With GGA-PBEsol, we obtain for the scandium gallium aluminum nitride ScGaAl2N4 (space group P3m1, #156) an electron effective mass of 0.94 electron masses.
With r2SCAN+U, we obtain for the cesium barium titanium fluoride CsBaTiF6 (space group Imma, #74) an electron effective mass of 10.00 electron masses.